Calculated properties

At the r²SCAN level, Fe7Sc4Si (space group P-3m1) shows a net moment of 0.00 μB/formula unit.
At the HSE06 level, monoclinic barium bismuthate (space group C2/m) shows a net magnetic moment of 0.00 μB/formula unit.
At the GGA-PBEsol level, AlMnY2O6 (space group R-3) (remark: another spin order may be lower) shows a total spin moment of 4.0 μB per formula unit.
At the r²SCAN level, LiMoS2 (space group P-1) shows a total magnetic moment of 0.00 μB per formula unit.
According to r²SCAN, UCaLiF8 (space group I-4) (remark: the magnetic order is undecided) has a net magnetic moment of 1.00 μB per formula unit.
At the GGA-PBEsol level, MnVNbH (space group C2/m) (remark: the magnetic order is undecided) shows a total spin moment per formula unit of 0.00 μB.
According to r²SCAN, InNi2MnN (space group P4/mmm) has a net moment of 0.00 μB/formula unit.
According to r²SCAN, K2B2S3O13 (space group R32) has a magnetic moment per formula unit of 0.00 μB.
At the r²SCAN+U level, Na3Mn2SbO6 (space group C2/m) shows a net magnetic moment of 0.00 μB/formula unit.
At the r²SCAN level, Mn3Li5Sb4 (space group I-42m) shows a total spin moment of 14.00 μB/formula unit.
At the r²SCAN level, PaMn2Al2 (space group I4/mmm) shows a net moment per formula unit of 0.00 μB.
According to r²SCAN+U, magnesium molybdate (space group P3121) has a magnetic moment per formula unit of 0.00 μB.
According to r²SCAN, RbTeO3 (space group I4mm) has a net magnetic moment of 0.00 μB/formula unit.
According to r²SCAN+rVV10, La2RhPtH (space group Amm2) has a total magnetic moment of 0.00 μB per formula unit.
At the r²SCANh level, Nb5NaRb4O15 (space group Pm) shows a total spin moment of 0.00 μB per formula unit.
According to LDA, CrTi4N5 (space group I4/m) (remark: other calculations of this phase find no net moment) has a total spin moment per formula unit of 1.65 μB.
According to r²SCAN, molybdenum triboride (space group R-3m) has a total spin moment of 0.00 μB per formula unit.
At the r²SCAN level, ZrTcBN (space group Cmcm) shows a net moment of 0.00 μB/formula unit.
At the r²SCAN level, Pd2SmSb2 (space group P4/nmm) (remark: 4f moments left out) shows a magnetic moment of 0.00 μB/formula unit.
At the r²SCAN+U level, MgMn6O12 (space group Cc) shows a total spin moment of 0.00 μB/formula unit.
According to r²SCAN, Co3Fe5 (space group Immm) has a magnetic moment of 19.6 μB per formula unit.
According to HSE06, gadolinium oxide (space group Pbca) has a total magnetic moment per formula unit of 0.00 μB.
At the GGA-PBE level, Pd2MgGd2 (space group P4/mbm) shows a total magnetic moment per formula unit of 0.00 μB.
According to r²SCAN, Co2Fe2Ge (space group R-3m) has a total magnetic moment of 8.61 μB per formula unit.
According to GGA-PBEsol, MnNi5 (space group Cmmm) has a total spin moment of 5.90 μB/formula unit.
At the r²SCAN level, AlIr2La (space group R-3m) shows a net magnetisation per formula unit of 0.00 Bohr magnetons.
According to r²SCAN+rVV10, RhLu3O6 (space group R3) has a net moment per formula unit of 0.00 μB.
At the r²SCAN level, Mo2Ti6N9 (space group Imm2) (remark: the magnetic order is undecided) shows a total moment μ_tot of 0.00 μB per formula unit.
At the r²SCAN level, CoSi4 (space group P4/mmm) shows a magnetic moment per formula unit of 0.00 μB.
According to r²SCAN+U, Ni9O8F2 (space group C2/m) has a magnetic moment of 18.00 μB per formula unit.
According to r²SCAN, Zn2AgKF6 (space group P4/mmm) has a magnetic moment per formula unit of 0.00 μB.
At the r²SCAN level, InCuTb2C (space group P4/mmm) (remark: another spin order may be lower) shows a total spin moment per formula unit of 12.50 μB.